According to hybrid DFT (HSE06), N on O's site in CaAlSiO4F in C2/c (site 8f at 0.1 0.21 0.61) has an acceptor ionization energy (0/-) of 2.84 eV and an E_CBM - E(0/-) of 4.43 eV. At the r²SCAN with HSE06 band edges level, P(In) in bixbyite In2O3 in Ia-3 (on the 24d position, fractional coordinates 0.28, 0, 0.25) (remark: further charges may be stable) shows an E(2+/+) - E_VBM of 2.50 eV, an E_CBM - E(2+/+) of 0.10 eV and a donor ionization energy (+/0) of 0.03 eV. According to DD-RSH-CAM, N(S) in ordered Mg0.25Hg0.25Cd0.5S in I-42m has an E(3+/2+) - E_VBM of 0.58 eV, an E_CBM - E(3+/2+) of 2.21 eV, an E(2+/+) - E_VBM of 0.92 eV, an E_CBM - E(2+/+) of 1.87 eV, an E(+/-) - E_VBM of 1.33 eV and an E_CBM - E(+/-) of 1.46 eV. According to r²SCAN with HSE06 band edges, F(Se) in Na2Se3 in Pnma (Wyckoff position 4c at (0.25, 0.25, 0.84)) has an E(+/0) - E_VBM of 0.32 eV, a donor ionization energy (+/0) of 1.07 eV, an acceptor ionization energy (0/-) of 0.33 eV and an E_CBM - E(0/-) of 1.07 eV. According to r²SCAN with HSE06 band edges, Ti(i) in Sr5Ti2N6 in C2/c (remark: further charges may be stable) has an E(4+/3+) - E_VBM of 1.59 eV, an E_CBM - E(4+/3+) of 1.00 eV, an E(3+/2+) - E_VBM of 1.78 eV, an E_CBM - E(3+/2+) of 0.81 eV and an E(2+/+) - E_VBM of 2.20 eV. At the hybrid DFT (HSE06) level, the N(O)-N(O) complex in hexagonal La2O3 in P-3m1 (remark: the host may rearrange around N_O–N_O(+8); N_O–N_O(+8) may not be converged; N_O–N_O(+4) may not be converged; a level of N_O–N_O may be missing) shows an E(8+/4+) - E_VBM of 0.52 eV and an E_CBM - E(8+/4+) of 4.78 eV. According to PBE0, Si on N's site next to Ti on Si's site in β-Si3N4 in P63/m has an E(3+/2+) - E_VBM of 1.89 eV, an E(2+/+) - E_VBM of 2.12 eV, an E(+/0) - E_VBM of 2.99 eV and an E(0/2-) - E_VBM of 4.41 eV. According to hybrid DFT (HSE06), V(Ba) in post-aragonite BaCO3 has an E(0/2-) - E_VBM of 1.03 eV and an E_CBM - E(0/2-) of 5.45 eV. At the DFT (r2SCAN) level, the V(Ga)-Zn(Ga) complex in zinc blende GaP (remark: Zn_Ga–v_Ga(-1) can rearrange into a lower defect; the host may rearrange around Zn_Ga–v_Ga(-1); the host may rearrange around Zn_Ga–v_Ga(-2); Zn_Ga–v_Ga can rearrange into a lower defect) shows an E(-/2-) - E_VBM of 0.57 eV. At the hybrid DFT (HSE06) level, Ni(i) in non-crystalline Ta28.57O71.43 (at.%) (mean across sites) (remark: this method failed its lab check; a learned potential made the glass) shows an E(3+/2+) - E_VBM of 0.82 eV, an E_CBM - E(3+/2+) of 4.06 eV, an E(2+/+) - E_VBM of 3.25 eV, an E_CBM - E(2+/+) of 1.63 eV, an E(+/0) - E_VBM of 4.57 eV and a donor ionization energy (+/0) of 0.32 eV. At the r²SCAN with HSE06 band edges level, Ta vacancy in wolframite-type GaTaO4 in P2/c (remark: further charges may be stable) shows an E(-/4-) - E_VBM of 2.50 eV, an E_CBM - E(-/4-) of 2.65 eV, an E(4-/5-) - E_VBM of 2.73 eV and an E_CBM - E(4-/5-) of 2.42 eV. At the r²SCAN with HSE06 band edges level, P on S's site in Na6MgS4 in P63mc (site 2b at 1/3 2/3 0.06) shows an acceptor ionization energy (0/-) of 1.88 eV and an E_CBM - E(0/-) of 1.68 eV. At the r²SCAN with HSE06 band edges level, Fe(Ti) in rutile TiO2 in P4_2/mnm (remark: further charges may be stable) shows an E(4+/+) - E_VBM of 0.02 eV, an E_CBM - E(4+/+) of 3.36 eV, an E(+/0) - E_VBM of 0.98 eV, a donor ionization energy (+/0) of 2.41 eV, an acceptor ionization energy (0/-) of 1.12 eV and an E_CBM - E(0/-) of 2.27 eV. According to hybrid DFT (HSE06), Mg(Cu) in CaCuAs in P6_3/mmc has an E(+/0) - E_VBM of 0.49 eV and a donor ionization energy (+/0) of 0.02 eV. According to hybrid DFT (HSE06), the H(i)-Be(B) complex in h-BN in P6_3/mmc has an E(0/2-) - E_VBM of 4.23 eV and an E_CBM - E(0/2-) of 1.32 eV. According to DD-RSH-CAM, V(O) in Sr2CuGaO3S in P4/nmm (crystallographic site 4f, (x, y, z) = (0.75, 0.25, 0.29)) (remark: further charges may be stable) has an E(2+/+) - E_VBM of 1.68 eV, an E_CBM - E(2+/+) of 1.41 eV, an E(+/0) - E_VBM of 1.74 eV and a donor ionization energy (+/0) of 1.35 eV. At the r²SCAN with HSE06 band edges level, H(i) in B-type Dy2O3 (remark: 4f levels left out) shows an E(+/-) - E_VBM of 3.35 eV and an E_CBM - E(+/-) of 2.21 eV. At the r²SCAN with HSE06 band edges level, Sr(Bi) in SrBi2O6 in P-31m (remark: further charges may be stable) shows an E(3+/2+) - E_VBM of 1.51 eV, an E_CBM - E(3+/2+) of 1.26 eV, an E(2+/+) - E_VBM of 1.84 eV and an E(+/2-) - E_VBM of 2.36 eV. According to DD-RSH-CAM, Cr(i) in cubic ZnTe has an E(2+/+) - E_VBM of 0.47 eV and an E_CBM - E(2+/+) of 2.34 eV. At the DD-RSH-CAM level, Mg(In) in InGa2N3 in Cmc2_1 shows an acceptor ionization energy (0/-) of 0.09 eV and an E_CBM - E(0/-) of 2.34 eV. At the hybrid DFT (HSE06) level, Zr on Sm's site in Sm2Ti2O5S2 in I4/mmm (remark: 4f levels left out) shows an E(+/0) - E_VBM of 1.98 eV and a donor ionization energy (+/0) of 0.00 eV. At the r²SCAN with HSE06 band edges level, Mg(Y) in BaY2O4 in Pnma (Wyckoff position 4c at (0.07, 0.25, 0.39)) (remark: further charges may be stable) shows an E(+/-) - E_VBM of 0.96 eV and an E_CBM - E(+/-) of 3.87 eV. At the r²SCAN+rVV10 with HSE06 band edges level, V(Cd) in ordered Hg0.75Cd0.25S in Pmn2_1 shows an E(4+/2+) - E_VBM of 0.28 eV, an E_CBM - E(4+/2+) of 0.61 eV, an E(2+/0) - E_VBM of 0.52 eV, an E_CBM - E(2+/0) of 0.37 eV, an E(0/2-) - E_VBM of 0.65 eV and an E_CBM - E(0/2-) of 0.24 eV. According to DD-RSH-CAM, S vacancy in Ba2SeS in R-3m (remark: further charges may be stable) has an E(2+/+) - E_VBM of 2.12 eV, an E_CBM - E(2+/+) of 1.47 eV, an E(+/0) - E_VBM of 3.28 eV and a donor ionization energy (+/0) of 0.31 eV. According to r²SCAN with HSE06 band edges, Al(C) in SiC in P3m1 (1c site (2/3, 1/3, 0.95)) has an E(+/0) - E_VBM of 1.44 eV and a donor ionization energy (+/0) of 1.19 eV. At the r²SCAN with HSE06 band edges level, Mo on Ca's site in scheelite-type CaMoO4 in I41/a (remark: further charges may be stable) shows an E(4+/3+) - E_VBM of 1.21 eV, an E_CBM - E(4+/3+) of 3.68 eV, an E(3+/2+) - E_VBM of 1.97 eV, an E_CBM - E(3+/2+) of 2.91 eV, an E(2+/+) - E_VBM of 2.79 eV and an E_CBM - E(2+/+) of 2.09 eV. At the r²SCAN+rVV10 with HSE06 band edges level, Fe on Tb's site in Tb2SiCl2 in P-3m1 (remark: 4f levels left out) shows an acceptor ionization energy (0/-) of 0.15 eV and an E_CBM - E(0/-) of 0.04 eV. At the hybrid DFT (HSE06) level, V(N) in C10H14N8O4S2 in P2_1/c (remark: further charges may be stable) shows an E(+/0) - E_VBM of 1.65 eV, a donor ionization energy (+/0) of 3.34 eV, an acceptor ionization energy (0/-) of 2.63 eV and an E_CBM - E(0/-) of 2.36 eV. According to hybrid DFT (HSE06), S(Al) in Al5As3S3 in Pmm2 (at (0, 0, 0), Wyckoff 1a) has an E(-/3-) - E_VBM of 1.99 eV and an E_CBM - E(-/3-) of 0.32 eV. At the hybrid DFT (HSE06) level, Si on N's site in AlN in Fm-3m (remark: further charges may be stable) shows an E(3+/+) - E_VBM of 1.50 eV, an E_CBM - E(3+/+) of 4.55 eV, an E(+/0) - E_VBM of 1.87 eV, a donor ionization energy (+/0) of 4.18 eV, an acceptor ionization energy (0/-) of 2.25 eV and an E_CBM - E(0/-) of 3.81 eV. Experiment gives AlN (P63mc) a defect level below the conduction band of 60 meV (for Si, donor) and a defect level below the conduction band of 0.32 eV (for Si, donor, activation energy, Hall effect). According to hybrid DFT (HSE06), Zr on Sn's site in Zr3Sn2Se8 in C2/m (remark: further charges may be stable) has an E(2+/+) - E_VBM of 0.90 eV, an E_CBM - E(2+/+) of 0.00 eV, an E(+/0) - E_VBM of 0.90 eV and a donor ionization energy (+/0) of 0.00 eV. According to hybrid DFT (HSE06), the Fe(Ga)-B(Ga) complex in alpha-GaN has an E(+/0) - E_VBM of 0.23 eV, a donor ionization energy (+/0) of 2.96 eV, an acceptor ionization energy (0/-) of 2.59 eV and an E_CBM - E(0/-) of 0.61 eV.